Simulation summary

Compound; Symmetry; Case; Theory; Result; experimental value
wolframite-type MgWO4; P2/c; +0.8% biaxial strain in the (100) plane; PBEsol; static εr 14.0; unstrained MgWO4 (P2/c): static permittivity = 18 (298 K, eps22 component, 5-500 kHz)
NbMoS4; P-6m2; -; LDA; volume 17.5 Å³/atom; -